DFT results

When Ca3CoIn3Sn2 [P-62m] is calculated with r2SCAN with spin–orbit coupling, the local orbital moment on Co for spin quantisation along the c axis is 0.079 μB and the orbital moment μ_L of Co with magnetisation parallel to [120] is 0.109 μB.
We ran HSE06 on YCdIO6 [P-31c, trigonal] and found that its theoretical electronic band gap is 3.41 eV.